When corundum-type Lu₂S₃ is calculated with r2SCAN, the ⟨V_Bader⟩(Lu) is 14.0 Å3 and the ⟨V_Bader⟩(S) is 30.1 Å3.
We ran r2SCAN+rVV10 on TlAuI₂Br₆ (space group P1̄) and found that its ⟨V_Bader⟩(Tl) is 32.2 Å3, its ⟨V_Bader⟩(Au) is 23.7 Å3, its ⟨V_Bader⟩(I) is 42.1 Å3 and its ⟨V_Bader⟩(Br) is 35.0 Å3.
We ran r2SCAN on Ho3Tl5 (space group Cmcm) and found that its ⟨V_Bader⟩(Ho) is 18.9 Å3 and its ⟨V_Bader⟩(Tl) is 30.5 Å3.
When Sr2BiPuO6 (space group C2/m) is calculated with r2SCAN+U, the ⟨V_Bader⟩(Sr) is 17.7 Å3, the ⟨V_Bader⟩(Bi) is 17.2 Å3, the ⟨V_Bader⟩(Pu) is 14.7 Å3 and the ⟨V_Bader⟩(O) is 15.3 Å3.
When YAu2O4 (space group C2/c) is calculated with r2SCAN, the ⟨V_Bader⟩(Y) is 12.2 Å3, the ⟨V_Bader⟩(Au) is 16.0 Å3 and the ⟨V_Bader⟩(O) is 11.4 Å3.
We ran r2SCAN on SrLaAg₄ (space group Immm) and found that its ⟨V_Bader⟩(Sr) is 20.0 Å3, its ⟨V_Bader⟩(La) is 24.6 Å3 and its ⟨V_Bader⟩(Ag) is 27.4 Å3.
When MgZrCu3 (space group Cmcm) is calculated with r2SCAN, the ⟨V_Bader⟩(Mg) is 6.6 Å3, the ⟨V_Bader⟩(Zr) is 14.5 Å3 and the ⟨V_Bader⟩(Cu) is 18.6 Å3.
We ran r2SCAN+rVV10 on NaAuNpSe₃ (space group Cmcm) and found that its ⟨V_Bader⟩(Na) is 10.4 Å3, its ⟨V_Bader⟩(Au) is 23.4 Å3, its ⟨V_Bader⟩(Np) is 19.7 Å3 and its ⟨V_Bader⟩(Se) is 31.3 Å3.
We ran r2SCAN+U on Sr2CrO4 (space group P21/c) and found that its ⟨V_Bader⟩(Sr) is 16.8 Å3, its ⟨V_Bader⟩(Cr) is 8.3 Å3 and its ⟨V_Bader⟩(O) is 15.7 Å3.
When Sr₂Mg₄Pt₃ (space group P6̄2m) is calculated with r2SCAN, the ⟨V_Bader⟩(Sr) is 19.4 Å3, the ⟨V_Bader⟩(Mg) is 7.6 Å3 and the ⟨V_Bader⟩(Pt) is 44.4 Å3.
When Ca2ZrPd9 (space group P4/mmm) is calculated with r2SCAN, the ⟨V_Bader⟩(Ca) is 11.4 Å3, the ⟨V_Bader⟩(Zr) is 12.4 Å3 and the ⟨V_Bader⟩(Pd) is 18.4 Å3.
When Ti₃Nb₂Rh₂ (space group I4/mmm) is calculated with r2SCAN, the ⟨V_Bader⟩(Ti) is 10.6 Å3, the ⟨V_Bader⟩(Nb) is 18.6 Å3 and the ⟨V_Bader⟩(Rh) is 21.0 Å3.